Simulation summary

DFT-LDA gives Pb2 Pd1 [I4/mmm] a unit cell volume of 136.5 Å³, a number of formula units Z of 2 and a volume per atom of 22.74 Å³. r2SCAN meta-GGA gives B1 Ir1 Na1 [Fmmm] a volume of the conventional unit cell of 352.1 Å³ and a number of formula units Z of 8. r2SCAN meta-GGA predicts that N5 Nb3 V2 [P-6m2] has a conventional cell volume (Z = 1) of 99.75 Å³ and a volume per atom of 9.975 Å³. revPBE predicts that KAg3O2 [P-3m1] has a volume of the conventional unit cell of 158.0 Å³, a number of atoms in the cell of 6 and a volume per atom of 26.33 Å³. r2SCAN meta-GGA gives Cu1 Li4 O6 Te1 [C2/m] a unit cell volume of 221.8 Å³ and a number of atoms in the cell of 24. r2SCAN meta-GGA predicts that O3 Tl2 Zr1 [Pnma] has a conventional cell volume (24 atoms) of 430.8 Å³. DFT (PBEsol) gives L12 HfAl3 a unit-cell volume of 66.59 Å³, a number of formula units Z of 1 and a volume per atom of 16.65 Å³. DFT-LDA predicts that B27 TiSi has a cell volume of 113.5 Å³ and a number of atoms in the cell of 8. PET-OMat-S+D3(BJ) (machine-learned potential) predicts that S3 Se1 Sn2 [P3m1] has a volume of the unit cell of 140.4 Å³, a number of formula units Z of 1 and a volume per atom of 23.39 Å³. r2SCAN meta-GGA predicts that SrLaMgRuO6 [Pc] has a unit cell volume of 245.0 Å³, a number of atoms in the cell of 20 and a volume per atom of 12.25 Å³. r2SCAN meta-GGA gives Ca2PdAu3Zn4 [P-4m2] a cell volume V of 193.4 Å³ and a number of atoms in the cell of 10. r²SCAN+D3(BJ)-ATM predicts that Ir2P2TeS [P21] has a unit cell volume of 202.3 Å³ and a number of formula units Z of 2. r²SCAN+rVV10 gives BeGa2Se4 [I-4] a unit cell volume of 308.4 Å³ and a number of atoms in the cell of 14. r²SCAN+D4 predicts that As1 O3 Sb1 [P2_1/c] has a unit-cell volume of 343.0 Å³ and a number of formula units Z of 4. r2SCAN meta-GGA gives ReFeNi2 [Pmmn] a cell volume (Z = 2) of 96.88 Å³. DFT (PBEsol) gives C1 Si7 [P-4m2] a unit-cell volume (Z = 1) of 138.5 Å³ and a volume per atom of 17.31 Å³.